DFT results

TaSe4 (space group #15) by r²SCAN, intrinsic part, bands filled at 300 K => r2SCAN SHC -5 ħ/e S/cm, unconventional spin Hall conductivity (r²SCAN, spin polarisation along the spin flow) 82 ħ/e S/cm